{"formula": "InSi", "sg": "P-43n", "xc": "DFT-r2SCAN", "unit-cell volume [Å³]": 1453, "number of atoms in the cell": 64, "volume per atom [Å³]": 22.71}
{"formula": "CsBe2BO3F2", "sg": "R32", "xc": "PET-OMAD-S (machine-learned potential)", "unit-cell volume (hexagonal axes) [Å³]": 365.2, "number of atoms in the cell": 27}
{"formula": "CsMnCl4", "sg": "R-3", "xc": "DFT-PBE", "unit-cell volume (hexagonal axes) [Å³]": 1753, "number of formula units Z": 9}
{"formula": "Sc4Cu3Zn", "sg": "P4/mmm", "xc": "DFT-r2SCAN", "unit-cell volume (Z = 1) [Å³]": 139.0, "volume per atom [Å³]": 17.37}
{"formula": "Cr6MoO12", "sg": "R-3", "xc": "PBE+U", "unit-cell volume (hexagonal axes, 57 atoms) [Å³]": 599.6, "volume per atom [Å³]": 10.52}
{"formula": "HfFe4Rh", "sg": "F-43m", "xc": "DFT-r2SCAN", "unit-cell volume (Z = 4) [Å³]": 324.7}
{"formula": "Y6CTe5", "sg": "C2/m", "xc": "r2SCAN+rVV10", "unit-cell volume (24 atoms) [Å³]": 647.3, "volume per atom [Å³]": 26.97}
{"formula": "NaPuBi2", "sg": "P4/mmm", "xc": "DFT-HSE06", "unit-cell volume (Z = 1) [Å³]": 117.8}
{"formula": "ordered Sn0.1Ge0.2Si0.7", "sg": "P1", "xc": "GFN1-xTB (tight binding)", "unit-cell volume [Å³]": 232.5, "number of atoms in the cell": 10, "volume per atom [Å³]": 23.25}
{"formula": "Mg4SnS3Te2", "sg": "Cm", "xc": "DFT-PBEsol", "unit-cell volume (20 atoms) [Å³]": 436.9}
{"formula": "COSe", "sg": "R3m", "xc": "SevenNet-l3i5+D3(BJ) (machine-learned potential)", "unit-cell volume (hexagonal axes) [Å³]": 238.9, "number of formula units Z": 3}
{"formula": "Cd4Se3S", "sg": "P-43m", "xc": "DFT-PBE", "unit-cell volume [Å³]": 230.8, "number of formula units Z": 1}
{"formula": "Pd2Ga", "sg": "C2/m", "xc": "PET-OMat-S (machine-learned potential)", "unit-cell volume (12 atoms) [Å³]": 181.9}
{"formula": "TaNb6Cd7", "sg": "Amm2", "xc": "DFT-r2SCAN", "unit-cell volume (Z = 2) [Å³]": 557.2}
{"formula": "Na2LaBiTe4", "sg": "P2/m", "xc": "r2SCAN+rVV10", "unit-cell volume (8 atoms) [Å³]": 265.9}
{"formula": "K5LiSb2", "sg": "R-3m", "xc": "DFT-r2SCAN", "unit-cell volume (hexagonal axes) [Å³]": 903.0, "number of formula units Z": 3}
{"formula": "SrLi", "sg": "Pm-3m", "xc": "SevenNet-l3i5 (machine-learned potential)", "unit-cell volume [Å³]": 76.58, "number of atoms in the cell": 2}
{"formula": "Pd3Cd", "sg": "P63/mmc", "xc": "MACE-MPA-0 (machine-learned potential)", "unit-cell volume (Z = 2) [Å³]": 132.5}
{"formula": "SrTaNbO4", "sg": "Pmc2_1", "xc": "DFT-HSE06", "unit-cell volume (Z = 2) [Å³]": 186.3}
{"formula": "Sb6SeTe8", "sg": "C2/m", "xc": "r2SCAN+D3(BJ)", "unit-cell volume [Å³]": 964.8, "number of formula units Z": 2}
{"formula": "Pb2ZnS3", "sg": "Immm", "xc": "DFT-PBEsol", "unit-cell volume (12 atoms) [Å³]": 267.3}
{"formula": "AgScO2", "sg": "P6_3/mmc", "xc": "PET-OMAD-S (machine-learned potential)", "unit-cell volume (8 atoms) [Å³]": 108.3}
{"formula": "H2InTiO4", "sg": "Pm", "xc": "DFT-PBE", "unit-cell volume [Å³]": 77.25, "number of formula units Z": 1}
{"formula": "ScNi3PtAu", "sg": "R3m", "xc": "DFT-r2SCAN", "unit-cell volume (hexagonal axes) [Å³]": 250.9, "number of atoms in the cell": 18, "volume per atom [Å³]": 13.94}